Compound	Symmetry	Functional	Result
MoFe2 Laves phase	-	r2SCAN	ε2^inter(0.5 eV) 67; ε2^inter(0.75 eV) 54; ε2^inter(1 eV) 48; ε2^inter(1.25 eV) 40; ε2^inter(1.5 eV) 40; ε2^inter(2 eV) 38
Pd5InGe	P4/mmm	r2SCAN	ε2^inter(3 eV) 9.0; ε2^inter(5 eV) 5.0
Nb4GaC2As	P-6m2, No. 187	r2SCAN	ε2^inter(3 eV) 16; ε2^inter(5 eV) 9.8
LaRhH2	P4/mmm	r2SCAN	ε2^inter(3 eV) 9.3; ε2^inter(5 eV) 6.4